DFT results

- rock-salt SrS (Fm-3m): DFT (r2SCAN) unit cell volume (8 atoms) 221.1 Å³
- silver zinc antimonide (Ag2ZnSb) (P-3m1): r2SCAN+rVV10 unit cell volume (Z = 2) 160.6 Å³
- Fe-Pt compound Fe13Pt3 (P4/mmm): DFT (PBEsol) unit cell volume 195.2 Å³, number of atoms in the cell 16, volume per atom 12.20 Å³
- Ag-Cu-Al compound Ag2CuAl (P4/mmm): MACE-MPA-0 (machine-learned potential) unit cell volume (Z = 1) 62.30 Å³
- lanthanum iridium platinum silicide (LaIrPtSi2) (P4/nmm): DFT (r2SCAN) unit cell volume (Z = 2) 178.5 Å³
- RbAu (Fm-3m): hybrid DFT (HSE06) unit cell volume 364.6 Å³, number of atoms in the cell 8
- HfGeSiO6 (P2): DFT (PBEsol) unit cell volume 162.5 Å³, number of atoms in the cell 9
- copper mercury tin sulfide (Cu2HgSnS4) (I-42m): PET-MAD-S 1.6 (machine-learned potential) unit cell volume (16 atoms) 341.5 Å³
- Al3P2As (I-4m2): DFT (r2SCAN) unit cell volume (Z = 2) 254.9 Å³
- barium strontium calcium sulfide (BaSr2CaS4) (Cmmm): PET-OMat-S (machine-learned potential) unit cell volume 448.9 Å³, number of formula units Z 2, volume per atom 28.06 Å³
- In3AlGa3SbAs6 (Cm): SevenNet-l3i5 (machine-learned potential) unit cell volume 757.0 Å³, number of atoms in the cell 28
- scandium silicide (ScSi2) (Cmcm): OFR2 unit cell volume 200.1 Å³, number of atoms in the cell 12
- barium calcium palladium silicide (BaCaPd2Si2) (P4mm): DFT (PBEsol) unit cell volume 135.3 Å³, number of atoms in the cell 6
- lutetium bismuth selenide (LuBiSe3) (P21/m): r2SCAN+rVV10 unit cell volume (Z = 2) 288.1 Å³
- tungsten molybdenum sulfide (WMoS4) (Pm): PBE+D3(BJ) unit cell volume 103.7 Å³, number of atoms in the cell 6, volume per atom 17.28 Å³
- Zn4PbGeO8 (F-43m): DFT (PBEsol) unit cell volume 633.9 Å³, number of atoms in the cell 56